Computed values

| Formula | Symmetry | Functional | Stiffness matrix element C11 [GPa] | Stiffness matrix element C12 [GPa] | Stiffness matrix element C13 [GPa] | Stiffness matrix element C33 [GPa] | Stiffness matrix element C44 [GPa] | Stiffness matrix element C14 [GPa] |
|---|---|---|---|---|---|---|---|---|
| CaMn(CO3)2 | R-3 | r²SCAN+U | 186 | 79.7 | 67.5 | 105 | 38.7 | 19.8 |